Simulation summary

| Formula | Symmetry | Functional | Calculated band gap E_g [eV] |
|---|---|---|---|
| monoclinic H8Co3P2O12 | P21/c | hybrid DFT (HSE06) | 4.7 |
| triclinic LiAgS4O14 | P-1 | hybrid DFT (HSE06) | 2.3 |